Simulation summary

Compound & Space group & System & Functional & Remark & Result & expt. \\
\hline
K$_2$Na$_9$LiAl$_2$As$_6$ & P1 & - & r2SCAN & - & ΔE$_f$ -0.62 eV atom⁻¹ & - \\
Cu$_2$GeO$_5$ & Pm & - & r2SCAN & the magnetic order is undecided & magnetic moment 0.05 μ_B/atom & - \\
α-GeTe & R3m & - & the RPA on formation and cohesion (on r²SCAN's orbitals) & - & cohesive energy E$_{coh}$ from ACFDT-RPA 3.04 eV atom⁻¹ & cohesive energy 589 kJ/mol (heats of formation) \\
Zr$_5$SiSb$_3$ & P6$_3$/mcm & - & r2SCAN & - & optical reflectivity R at 450 nm 44 %; optical reflectivity R at 550 nm 49 %; optical reflectivity R at 633 nm 57 %; optical reflectivity R at 650 nm 57 % & - \\
BaCa$_2$Mg$_3$ & P4/mmm & - & r2SCAN & - & Ba 5d partial density of states at the Fermi level per eV per Ba atom 1.32; Ca 3d partial density of states at the Fermi level per eV per Ca atom 0.84 & - \\
4H-SiC & P63mc & As on Si's site next to a vacancy of Si & HSE06 & As_Si–v_Si(+1) can rearrange into a lower defect; As_Si–v_Si(0) can rearrange into a lower defect; As_Si–v_Si can rearrange into a lower defect & (+1/0) CTL above the VBM 0.79 eV; (+1/0) CTL below the CBM 2.35 eV & - \\
Sb$_4$Se$_3$S$_3$ & Pmc2$_1$ & Ni incorporated on the Sb sublattice (Ni$_{Sb}$), Wyckoff position 2b at (0.5, 0.42, 0.94), most favourable chemical potential limit for the defect & r²SCAN+rVV10 with HSE06 band edges & - & midgap formation energy 1.04 eV & - \\
Ta5FeRu4 & P4/mmm & - & r2SCAN & - & interband contribution to ε$_2$ at 3 eV 25; interband contribution to ε$_2$ at 5 eV 15 & - \\
Hf$_3$Sb$_2$ & R$\bar{3}$m & - & r2SCAN & - & average volume per atom 24.1 Å³ per atom & - \\
Cr$_2$O$_3$ & Pbcn & - & r²SCAN+U shifted to the HSE06 gap & - & n (E ∥ a, λ = 589 nm) 2.34; index of refraction along b at a wavelength of 589 nm 2.36; refractive index n in the crystallographic c direction at λ = 589 nm 2.39 & Cr2O3 (corundum, R-3c): refractive index 2.5 (at 589 nm, along c); Cr2O3 (trigonal, R-3c): refractive index 2.5 (in the basal plane) \\
Ta$_5$V & Cmmm & +2.25% biaxial strain in (010), no Poisson relaxation & r2SCAN & - & lowest zone-centre optic mode frequency (negative when imaginary) 74.50 cm-1 & - \\
KAl$_2$Br$_7$ & P2$_1$/c & - & r²SCAN+rVV10 & - & average self-force constant of K 20 N/m; average self-force constant of Al 211 N/m; average self-force constant of Br 81 N/m & - \\